Computed values

orthorhombic CaLaCu (space group No. 63); r²SCAN; spectral reflectance R(λ) at 450 nm 44 %; spectral reflectance R(λ) at 550 nm 60 %; spectral reflectance R(λ) at 633 nm 62 %; spectral reflectance R(λ) at 650 nm 63 %